Simulation summary

* Br3F [Cmc21], at 6 GPa: HSE06+BSE binding energy of the lowest direct exciton 0.788 eV